{"compound": "AlGa2NAs2", "space_group": "Imm2", "method": "DFT (PBEsol)", "unit cell volume [Å³]": 215.9, "number of atoms in the cell": 12}
{"compound": "RuY2LiO6", "space_group": "P21/c", "method": "DFT (PBEsol)", "unit-cell volume [Å³]": 221.1, "number of formula units Z": 2}
{"compound": "TaNbRu3", "space_group": "Cmcm", "method": "PET-MAD-S 1.6 (machine-learned potential)", "cell volume V [Å³]": 313.7, "number of atoms in the cell": 20}
{"compound": "HfTaSi4", "space_group": "Pmma", "method": "DFT-LDA", "unit cell volume [Å³]": 180.7, "number of formula units Z": 2}
{"compound": "Ba2LaCu3O7", "space_group": "Pmmm", "method": "DFT (PBEsol)", "unit cell volume [Å³]": 176.8, "number of atoms in the cell": 13}
{"compound": "Sn2AlSc2", "space_group": "Immm", "method": "r2SCAN meta-GGA", "unit-cell volume (10 atoms) [Å³]": 225.4}
{"compound": "W3ScB4", "space_group": "Amm2", "method": "r2SCAN meta-GGA", "unit cell volume [Å³]": 170.9, "number of formula units Z": 2, "volume per atom [Å³]": 10.68}
{"compound": "WV5N3", "space_group": "P3m1", "method": "MACE-MPA-0 (machine-learned potential)", "volume of the unit cell (9 atoms) [Å³]": 96.32, "volume per atom [Å³]": 10.70}